Computed values

Task: estimate the r²SCAN result for La2Ga3Si (Pmm2).
Answer: elastic constant (C44) 63.8 GPa, elastic constant (C55) 70.3 GPa and elastic constant (C66) 64.9 GPa

Task: estimate the r2SCAN+rVV10 result for Sr2ZnBiSb (Cmc2_1).
Answer: elastic constant (C11) 82.3 GPa, elastic constant (C12) 27.2 GPa, elastic constant (C13) 26.1 GPa, elastic constant (C22) 62.8 GPa, elastic constant (C23) 25.2 GPa and elastic constant (C33) 41.6 GPa

Q: What does r2SCAN+U give for columbite CoNb2O6?
A: The elastic constant (C44) is 73.4 GPa, the elastic constant (C55) is 88.8 GPa and the elastic constant (C66) is 67.7 GPa.

Q: What does r²SCAN give for CaRhIrO6 (P-31c)?
A: The elastic constant (C11) is 231 GPa, the elastic constant (C12) is 123 GPa, the elastic constant (C13) is 73.6 GPa, the elastic constant (C33) is 104 GPa, the elastic constant (C44) is 48.0 GPa and the elastic constant (C15) is 9.0 GPa.

Task: estimate the r²SCAN result for Be2Si2AsP3 (C2).
Answer: elastic constant (C44) 87.8 GPa, elastic constant (C55) 67.2 GPa, elastic constant (C66) 88.6 GPa, elastic constant (C15) -15.7 GPa, elastic constant (C25) 1.3 GPa and elastic constant (C35) 16.5 GPa

Task: estimate the r²SCAN result for Ho2Ni3B6 (Cmmm).
Answer: elastic constant (C11) 368 GPa, elastic constant (C12) 119 GPa, elastic constant (C13) 113 GPa, elastic constant (C22) 428 GPa, elastic constant (C23) 92.9 GPa and elastic constant (C33) 363 GPa

Task: estimate the r2SCAN+U result for Sr4Cr3O10 (I4/mmm).
Answer: elastic constant (C11) 211 GPa, elastic constant (C12) 155 GPa, elastic constant (C13) 103 GPa, elastic constant (C33) 281 GPa, elastic constant (C44) 88.0 GPa and elastic constant (C66) 112 GPa

Task: estimate the r²SCAN result for La(SH)S (P21/m) (remark: elastically unstable).
Answer: elastic constant (C44) -1.2 GPa, elastic constant (C55) 19.1 GPa, elastic constant (C66) 27.4 GPa, elastic constant (C15) 0.5 GPa, elastic constant (C25) 1.3 GPa and elastic constant (C35) -2.8 GPa

Task: estimate the r²SCAN result for Tl2Cr2O7 (P-1).
Answer: elastic constant (C45) 2.1 GPa, elastic constant (C46) -0.4 GPa and elastic constant (C56) -1.0 GPa

Task: estimate the r²SCAN result for HfTaPt4 (C2/m).
Answer: elastic constant (C46) -18.2 GPa

Task: estimate the r2SCAN+U result for MgCr2Ge4O12 (C2).
Answer: elastic constant (C11) 183 GPa, elastic constant (C12) 109 GPa, elastic constant (C13) 119 GPa, elastic constant (C22) 186 GPa, elastic constant (C23) 54.7 GPa and elastic constant (C33) 173 GPa

Task: estimate the r²SCAN result for HfVW (Imma).
Answer: elastic constant (C11) 311 GPa, elastic constant (C12) 145 GPa, elastic constant (C13) 166 GPa, elastic constant (C22) 253 GPa, elastic constant (C23) 159 GPa and elastic constant (C33) 257 GPa

Q: What does r²SCAN give for Ga5As3S3 (Pmm2)?
A: The elastic constant (C44) is 29.1 GPa, the elastic constant (C55) is 43.0 GPa and the elastic constant (C66) is 15.2 GPa.

Q: What does r2SCAN+U give for Co3Nb(PO4)4 (Pm)?
A: The elastic constant (C11) is 112 GPa, the elastic constant (C12) is 3.9 GPa, the elastic constant (C13) is 41.4 GPa, the elastic constant (C22) is 134 GPa, the elastic constant (C23) is 6.1 GPa and the elastic constant (C33) is 126 GPa.

Q: What does r²SCAN give for half-Heusler TiPtGe (F-43m)?
A: The elastic constant (C11) is 227 GPa, the elastic constant (C12) is 138 GPa and the elastic constant (C44) is 88.7 GPa.

Q: What does r²SCAN give for K3NdV2O8 (P2_1/m) (remark: elastically unstable)?
A: The elastic constant (C11) is 84.4 GPa, the elastic constant (C12) is 21.9 GPa, the elastic constant (C13) is 29.4 GPa, the elastic constant (C22) is 83.6 GPa, the elastic constant (C23) is 28.0 GPa and the elastic constant (C33) is 118 GPa.